Computed values

## CsLiHgTe2 (No. 119), self-localized hole
r2SCAN+rVV10 results
remark: no self-trapped carrier was found
trapping energy: 0.00 eV